DFT results

According to HSE06, rhombohedral Sc2GeSe4 (R-3m, rhombohedral) has a complexity factor of the electrons in HSE06 of 3, an electron mass in HSE06, in the lightest direction of 0.26 mₑ, an electron mass in HSE06, in the heaviest direction of 20.43 mₑ, a least vertical distance from the electrons' band to the next, near its edge, in HSE06 of 0.16 eV, an assured complexity factor of the electrons in HSE06 of 3 and an assured density-of-states mass of the electrons in HSE06 of 0.73 mₑ.

According to HSE06, orthorhombic Ba2Ge2Te5 (Pna21, orthorhombic) has a complexity factor of the electrons in HSE06 of 1.5, an electron mass in HSE06, in the lightest direction of 0.30 mₑ, an electron mass in HSE06, in the heaviest direction of 0.94 mₑ, a least vertical distance from the electrons' band to the next, near its edge, in HSE06 of 0.01 eV, an assured complexity factor of the electrons in HSE06 of 1.5 and an assured density-of-states mass of the electrons in HSE06 of 0.70 mₑ.

At the HSE06 level, monoclinic Ba2GeTe2Se2 (P21/m, monoclinic) shows a complexity factor of the electrons in HSE06 of 3.9, an electron mass in HSE06, in the lightest direction of 0.28 mₑ, an electron mass in HSE06, in the heaviest direction of 11.21 mₑ, a least vertical distance from the electrons' band to the next, near its edge, in HSE06 of 0.31 eV, an assured complexity factor of the electrons in HSE06 of 3.9 and an assured density-of-states mass of the electrons in HSE06 of 1.48 mₑ.

According to HSE06, monoclinic CuInW2O8 (C2/c, monoclinic) has a complexity factor of the electrons in HSE06 of 2.9, an electron mass in HSE06, in the lightest direction of 1.13 mₑ, an electron mass in HSE06, in the heaviest direction of 7.69 mₑ, a least vertical distance from the electrons' band to the next, near its edge, in HSE06 of 0.28 eV, an assured complexity factor of the electrons in HSE06 of 2.9 and an assured density-of-states mass of the electrons in HSE06 of 4.05 mₑ.